Simulation summary

ZnGaAlAs2Se (space group Pmn21) by a photovoltaic cell's simulation (drift-diffusion, with HSE06's gap and AMSET on r2SCAN's bands) → power conversion efficiency under 638 nm laser illumination 46.8 %, fill factor (FF) under a 638 nm laser 81 %, J_sc/P_in (638 nm laser) 424 mA/W, Voc (638 nm laser) 1.36 V